DFT results

Calculations on TlNbOBr4 [C2] with r²SCAN+rVV10 and r²SCAN (remark: signs depend on the cell's orientation) yield a piezoelectric modulus e14 of -0.04 C/m², a piezoelectric modulus e16 of 0.04 C/m², a piezoelectric modulus e21 of 0.02 C/m², a piezoelectric modulus e22 of 1.34 C/m², a piezoelectric modulus e23 of 0.05 C/m² and a piezoelectric modulus e25 of -0.01 C/m².
With r²SCAN+rVV10 and r²SCAN, we obtain for Li2In2GeSe6 [Cc] (remark: signs depend on the cell's orientation) a piezoelectric modulus e31 of 0.05 C/m², a piezoelectric modulus e32 of 0.07 C/m², a piezoelectric modulus e33 of -0.22 C/m² and a piezoelectric modulus e35 of -0.02 C/m².